monoclinic Hf₄CN₂ (space group C2/m)
functional: r2SCAN meta-GGA
E_above_hull: 102 meV per atom
cohesive energy per atom: 7.47 eV/atom
density of states at the Fermi energy: 0.25 per eV per atom
band value of the electronic specific heat coefficient: 4.13 mJ/(mol K²)
crystal density: 13.19 g/cc
ΔHf (incl. SOC): -1.378 eV/atom

orthorhombic Cr₄AlB₆ (space group Cmmm)
functional: r2SCAN meta-GGA
vibrational contribution to the entropy at 50 K: 1 J/(mol K)
vibrational contribution to the entropy at 100 K: 15 J/(mol K)
vibrational contribution to the entropy at 200 K: 73 J/(mol K)
vibrational contribution to the entropy at 298 K: 133 J/(mol K)
vibrational contribution to the entropy at 600 K: 282 J/(mol K)
vibrational contribution to the entropy at 1000 K: 410 J/(mol K)

tetragonal SrSc₄Al₅ (space group P4/mmm)
functional: r2SCAN meta-GGA
E_above_hull: 65 meV per atom
cohesive energy per atom: 3.97 eV/atom
density of states at the Fermi energy: 0.42 per eV per atom
band value of the electronic specific heat coefficient: 9.9 mJ/(mol K²)
crystal density: 3.17 g/cc

W2MoSiC4 (space group P3m1), P3m1 order with 20% unlike pairs
functional: PBEsol+DMFT
Sommerfeld coefficient γ: 8.752 mJ/(mol K²)

trigonal CaCo₂P₂ (space group P3̄m1)
functional: r2SCAN meta-GGA
E_above_hull: 95 meV per atom
cohesive energy per atom: 4.42 eV/atom
density of states at the Fermi energy: 0.68 per eV per atom
band value of the electronic specific heat coefficient: 8.05 mJ/(mol K²)
crystal density: 4.69 g/cc

Heusler TiFe₂Ga
functional: PBEsol+DMFT
Sommerfeld coefficient γ: 23.280 mJ/(mol K²)

Ni2Co5Cu (space group Cmmm), on the lattice of Pt2Co5Cu
functional: PBEsol+DMFT
Sommerfeld coefficient γ: 227.92 mJ/(mol K²)

rock salt niobium carbide (NbC) (space group Fm3̄m)
functional: r2SCAN meta-GGA
E_above_hull: 7 meV per atom
cohesive energy per atom: 7.66 eV/atom
density of states at the Fermi energy: 0.35 per eV per atom
band value of the electronic specific heat coefficient: 1.66 mJ/(mol K²)
crystal density: 7.74 g/cc
measured: cohesive energy = 8.17 eV per atom (cubic, atomization energy from thermochemical data at 298 K), Sommerfeld coefficient = 2.6 mJ/(mol K²) (low-temperature specific heat), density = 7.6 g/cm³ (given as specific gravity)

tetragonal Co₅Si (101) (space group P4/mmm), 5.0 Å thick film
functional: PBEsol+DMFT
Sommerfeld coefficient γ: 139.38 mJ/(mol K²)

hexagonal Sc₅Si₃ (space group P6₃/mcm)
functional: r2SCAN meta-GGA
vibrational contribution to the entropy at 50 K: 9.6 J/(mol K)
vibrational contribution to the entropy at 100 K: 50.4 J/(mol K)
vibrational contribution to the entropy at 200 K: 141.6 J/(mol K)
vibrational contribution to the entropy at 298 K: 210.4 J/(mol K)
vibrational contribution to the entropy at 600 K: 342.4 J/(mol K)
vibrational contribution to the entropy at 1000 K: 442.4 J/(mol K)

orthorhombic Ti₃GeO₈ (space group C222)
functional: r2SCAN meta-GGA
vibrational contribution to the entropy at 50 K: 6 J/(mol K)
vibrational contribution to the entropy at 100 K: 34 J/(mol K)
vibrational contribution to the entropy at 200 K: 114 J/(mol K)
vibrational contribution to the entropy at 298 K: 190 J/(mol K)
vibrational contribution to the entropy at 600 K: 364 J/(mol K)
vibrational contribution to the entropy at 1000 K: 508 J/(mol K)

monoclinic Ag₅In₂Cl₁₂ (space group C2/m)
functional: r²SCAN+rVV10
vibrational contribution to the entropy at 50 K: 146 J/(mol K)
vibrational contribution to the entropy at 100 K: 332 J/(mol K)
vibrational contribution to the entropy at 200 K: 602 J/(mol K)
vibrational contribution to the entropy at 298 K: 779 J/(mol K)
vibrational contribution to the entropy at 600 K: 1102 J/(mol K)
vibrational contribution to the entropy at 1000 K: 1341 J/(mol K)

hexagonal MgNi₄B (space group P6/mmm)
functional: r2SCAN meta-GGA
E_above_hull: 100 meV per atom
cohesive energy per atom: 4.59 eV/atom
density of states at the Fermi energy: 0.60 per eV per atom
band value of the electronic specific heat coefficient: 8.40 mJ/(mol K²)
crystal density: 6.58 g/cc

TiVN (space group P21/c)
functional: PBEsol+DMFT
Sommerfeld coefficient γ: 4.671 mJ/(mol K²)

tetragonal Zr₂Pd₂In (space group P4/mbm)
functional: r2SCAN meta-GGA
E_above_hull: 9 meV per atom
cohesive energy per atom: 5.11 eV/atom
density of states at the Fermi energy: 0.54 per eV per atom
band value of the electronic specific heat coefficient: 6.30 mJ/(mol K²)
crystal density: 8.77 g/cc

monoclinic Ta₂WO₇ (space group P2₁/c)
functional: PET-MAD, harmonic, on a structure that the potential relaxed and DFT didn't
MLIP ratio of the top to the bottom of the first phonon gap (1 if gapless): 1
vibrational zero-point energy calculated with a machine learning force field: 68.2 meV per atom
MLIP vibrational entropy S_vib at 298 K: 192 J/(mol K)

Nb4AuSnB2 (space group P-6m2)
functional: r2SCAN meta-GGA
E_above_hull: 99 meV per atom
cohesive energy per atom: 6.03 eV/atom
density of states at the Fermi energy: 0.46 per eV per atom
band value of the electronic specific heat coefficient: 8.72 mJ/(mol K²)
crystal density: 9.23 g/cc
ΔHf (incl. SOC): -0.440 eV/atom

rhombohedral Li₂CaAu₂As₂ (space group R3̄m)
functional: r2SCAN meta-GGA
E_above_hull: 0.0 meV per atom
cohesive energy per atom: 3.34 eV/atom
density of states at the Fermi energy: 0.13 per eV per atom
band value of the electronic specific heat coefficient: 2.10 mJ/(mol K²)
crystal density: 7.56 g/cc
ΔHf (incl. SOC): -0.801 eV/atom

tetragonal Sr₂NiAu₃Sn₄ (space group P4̄m2)
functional: r2SCAN meta-GGA
E_above_hull: 63 meV per atom
cohesive energy per atom: 3.67 eV/atom
density of states at the Fermi energy: 0.49 per eV per atom
band value of the electronic specific heat coefficient: 11.5 mJ/(mol K²)
crystal density: 8.93 g/cc
ΔHf (incl. SOC): -0.527 eV/atom

tetragonal ordered MgIn₀.₇₅Al₀.₂₅ (space group P4/mmm)
functional: r2SCAN meta-GGA
E_above_hull: 66 meV per atom
cohesive energy per atom: 2.25 eV/atom
density of states at the Fermi energy: 0.37 per eV per atom
band value of the electronic specific heat coefficient: 1.76 mJ/(mol K²)
crystal density: 4.43 g/cc

cubic La₄ZnSi (space group F4̄3m)
functional: r2SCAN meta-GGA
E_above_hull: 106 meV per atom
cohesive energy per atom: 3.96 eV/atom
density of states at the Fermi energy: 0.81 per eV per atom
band value of the electronic specific heat coefficient: 11.40 mJ/(mol K²)
crystal density: 5.84 g/cc

tetragonal Pt₅NiAs (space group P4/mmm)
functional: PBEsol+DMFT
Sommerfeld coefficient γ: 23.730 mJ/(mol K²)

monoclinic Mg₄Al₃Cr₄SbS₁₆ (space group P2/m), element: Sb
functional: r²SCAN, harmonic, at constant volume
harmonic vibrational heat capacity at 298 K calculated with r2SCAN: 610 J/(mol K)

cubic SrCaAuAs (space group F4̄3m)
functional: DFT (PBEsol)
lowest Γ-point phonon frequency excluding acoustic modes (imaginary reported as negative): 64.77 cm-1
direction-averaged CLTE at 300 K: 17.94 10⁻⁶/K
thermodynamic Grüneisen parameter γth at 300 K: 1.726
Cp at 300 K: 100.00 J/(mol K)
entropy S at T = 298.15 K: 181.24 J/(mol K)